Computed values

MnWO4 (P2/c) | AM05 | elastic stiffness coefficient c33 268 GPa | elastic stiffness coefficient c44 66.9 GPa | elastic stiffness coefficient c66 40.0 GPa
Ca2MnTaO6 (P-1, no. 2) | r2SCAN+U (remark: Some of its fitted couplings may be false, so none of these values can be relied on) | Weiss temperature θ_W -24 K